{"compound": "Mo2Ga3", "space_group": "P4/mbm", "system": "(211)-oriented surface", "method": "DFT-r2SCAN", "surface energy γ [J/m²]": 0.9}